At the r2SCAN meta-GGA level, LaYAu2Ge2 (space group P3m1) shows a negative of the ratio of the real to the imaginary part of the permittivity at 633 nm of 0.13, a solar absorptance at zero transmittance of 45 %, a luminous transmittance T_lum for a 10 nm thin film of 22 %, a width of the energy range where the principal components of Re ε differ in sign of 0.00 eV and an absorptive part ε2 of the interband dielectric function averaged from 800 to 2500 nm of 17.

At the r2SCAN+U level, triclinic Ba4Co3NbO12 (space group #1) shows an EFG Vzz (Nb) of 2.90 ×10²¹ V/m², a η of the EFG at Nb of 0.94, a size of the Nb NMR quadrupolar coupling CQ of 22.4 MHz and a highest-frequency Nb NQR line of 3.46 MHz.

According to r2SCAN+rVV10, monoclinic AgBIF4 (space group #12) has an EFG Vzz (I) of 110 ×10²¹ V/m², a η of the EFG at I of 0.62, a size of the I NMR quadrupolar coupling CQ of 1836 MHz and a highest-frequency I NQR line of 517 MHz.

According to r2SCAN+rVV10, GaN(11-20) (P63mc) grown on CdCN2(01-12) (R-3m) has a work of separation (WoS) of 0.80 J/m^2, a shortest interfacial contact distance of 2.01 angstrom and an interfacial dipole of 0.65 eV.